Simulation summary

| formula | theory | result |
|---|---|---|
| trigonal SrMg2Sb2(0001) with a cubic PtAl(111) overlayer | r2SCAN+rVV10 | shortest distance across 2.68 Å; interface dipole 1.81 eV |
| hexagonal BN(0001) with a hexagonal Ti3Al(10-10) overlayer, coincidence cell 2 | r2SCAN+rVV10 | shortest distance across 2.25 Å; interface dipole 0.667 eV |
| SiO2(101) (P41212) with an orthorhombic TaNi3(001) overlayer | r2SCAN+rVV10 | shortest distance across 1.97 Å; interface dipole -1.83 eV |
| R-3c PrAlO3(01-12) on I41/a SrZnF4(001) | r2SCAN+rVV10 | shortest distance across 1.82 Å |
| cubic AlSb(110) with a cubic ErMg(110) overlayer | r2SCAN+rVV10 | shortest distance across 2.79 Å; interface dipole -0.513 eV |
| hexagonal Si3N4(10-10) with a cubic Co2FeAl(110) overlayer | r2SCAN+rVV10 | shortest distance across 2.01 Å; interface dipole -0.624 eV |
| tetragonal CaO2(001) with a tetragonal TaAs(001) overlayer | r2SCAN+rVV10 | shortest distance across 1.95 Å |
| P42/n Zr3Si(110) on F-43m GaN(110) | r2SCAN+rVV10 | shortest distance across 2.04 Å; interface dipole -0.84 eV |
| cubic LiI(100) with a cubic CoSi(100) overlayer | r2SCAN+rVV10 | shortest distance across 2.67 Å; interface dipole 1.40 eV |
| cubic YPtSb(100) with a tetragonal Zr2Si(001) overlayer | r2SCAN+rVV10 | shortest distance across 2.70 Å; interface dipole 0.316 eV |
| cubic NiO(100) with a TaN(11-20) (P-62m) overlayer | r2SCAN+rVV10 | shortest distance across 1.95 Å |
| cubic BeS(100) with a cubic Nb3Sn(100) overlayer | r2SCAN+rVV10 | shortest distance across 2.40 Å; interface dipole -0.41 eV |